DFT results

r2SCAN + spin-orbit coupling gives tetragonal Cu2ZnGeTe4 (I-4) (remark: The undoped crystal's own electrons and holes change the coefficient by 10 μV/K or more up to 10²⁰ per cm³ at 300 K, up to 10²⁰ at 600 K and up to 10²⁰ at 900 K, and the second set's often at heavier doping and lower temperature too. Those values, of which some even have their sign reversed, hang on the overlap, and on giving electrons and holes the same relaxation time. r2SCAN can close a real gap. HSE06 gives these bands a gap of 0.37 eV) an undoped thermopower S at 300 K with relaxation time inversely proportional to the DOS of -40 uV/K, an undoped thermopower S at 600 K with relaxation time inversely proportional to the DOS of -35 uV/K and an undoped thermopower S at 900 K with relaxation time inversely proportional to the DOS of -23 uV/K.
HSE06 + spin-orbit coupling predicts that Ta3AlC2 MAX phase has an undoped thermopower S at 600 K with relaxation time inversely proportional to the DOS of -2 uV/K and an undoped thermopower S at 900 K with relaxation time inversely proportional to the DOS of -2 uV/K.
r2SCAN + spin-orbit coupling gives tetragonal AgZn2AlTe4 (I-42m) an undoped thermopower S at 900 K with relaxation time inversely proportional to the DOS of -788 uV/K.
r2SCAN + spin-orbit coupling predicts that orthorhombic CaSn4Te5 (Immm) (remark: The undoped crystal's own electrons and holes change the coefficient by 10 μV/K or more up to 10¹⁸ per cm³ at 600 K and up to 10¹⁹ at 900 K, and the second set's often at heavier doping and lower temperature too. Those values hang on the gap, and on giving electrons and holes the same relaxation time. r2SCAN usually makes a gap too narrow. HSE06 gives these bands a gap of 0.40 eV) has an undoped thermopower S at 300 K with relaxation time inversely proportional to the DOS of 278 uV/K, an undoped thermopower S at 600 K with relaxation time inversely proportional to the DOS of 195 uV/K and an undoped thermopower S at 900 K with relaxation time inversely proportional to the DOS of 136 uV/K.
r2SCAN + spin-orbit coupling gives orthorhombic Ba3CaGe2 (Ibam) (remark: The undoped crystal's own electrons and holes change the coefficient by 10 μV/K or more up to 10¹⁸ per cm³ at 300 K, up to 10¹⁹ at 600 K and up to 10²⁰ at 900 K, and the second set's often at heavier doping and lower temperature too. Those values, of which some even have their sign reversed, hang on the gap, and on giving electrons and holes the same relaxation time. r2SCAN usually makes a gap too narrow. HSE06 gives these bands a gap of 0.33 eV) an undoped thermopower S at 300 K with relaxation time inversely proportional to the DOS of -237 uV/K, an undoped thermopower S at 600 K with relaxation time inversely proportional to the DOS of -149 uV/K and an undoped thermopower S at 900 K with relaxation time inversely proportional to the DOS of -110 uV/K.
HSE06 + spin-orbit coupling gives kermesite (antimony oxysulfide) (P-1) an undoped thermopower S at 900 K with relaxation time inversely proportional to the DOS of -866 uV/K.
HSE06 + spin-orbit coupling predicts that rhombohedral RbBiS2 (R-3m) has an undoped thermopower S at 900 K with relaxation time inversely proportional to the DOS of -780 uV/K.
r2SCAN + spin-orbit coupling gives In4Se3S (P63mc) (remark: The undoped crystal's own electrons and holes change the coefficient by 10 μV/K or more up to 10¹⁸ per cm³ at 900 K, and the second set's often at heavier doping and lower temperature too. Those values hang on the gap, and on giving electrons and holes the same relaxation time. r2SCAN usually makes a gap too narrow. HSE06 gives these bands a gap of 1.25 eV) an undoped thermopower S at 600 K with relaxation time inversely proportional to the DOS of -750 uV/K and an undoped thermopower S at 900 K with relaxation time inversely proportional to the DOS of -507 uV/K.
r2SCAN + spin-orbit coupling predicts that SrCuNb2O6F (I-4m2) (remark: The undoped crystal's own electrons and holes change the coefficient by 10 μV/K or more up to 10²⁰ per cm³ at 300 K, up to 10²¹ at 600 K and up to 10²¹ at 900 K, and the second set's often at heavier doping and lower temperature too. Those values, of which some even have their sign reversed, hang on the gap, and on giving electrons and holes the same relaxation time. r2SCAN usually makes a gap too narrow. HSE06 gives these bands a gap of 1.28 eV; The holes are so heavy that they may hop rather than move in bands, which the calculation assumes) has an undoped thermopower S at 300 K with relaxation time inversely proportional to the DOS of -330 uV/K, an undoped thermopower S at 600 K with relaxation time inversely proportional to the DOS of -216 uV/K and an undoped thermopower S at 900 K with relaxation time inversely proportional to the DOS of -174 uV/K.
r2SCAN + spin-orbit coupling gives orthorhombic BaLaCuTeS2 (Cmcm) (remark: The undoped crystal's own electrons and holes change the coefficient by 10 μV/K or more up to 10¹⁸ per cm³ at 900 K, and the second set's often at heavier doping and lower temperature too. Those values hang on the gap, and on giving electrons and holes the same relaxation time. r2SCAN usually makes a gap too narrow. HSE06 gives these bands a gap of 1.60 eV) an undoped thermopower S at 600 K with relaxation time inversely proportional to the DOS of -518 uV/K and an undoped thermopower S at 900 K with relaxation time inversely proportional to the DOS of -404 uV/K.
r2SCAN + spin-orbit coupling predicts that tetragonal Ti3Ni4Sb4 (I-42m) (remark: The undoped crystal's own electrons and holes change the coefficient by 10 μV/K or more up to 10¹⁸ per cm³ at 600 K and up to 10²⁰ at 900 K, and the second set's often at heavier doping and lower temperature too. Those values, of which some even have their sign reversed, hang on the gap, and on giving electrons and holes the same relaxation time. HSE06 gives these bands a gap of 0.81 eV) has an undoped thermopower S at 600 K with relaxation time inversely proportional to the DOS of -204 uV/K and an undoped thermopower S at 900 K with relaxation time inversely proportional to the DOS of -202 uV/K.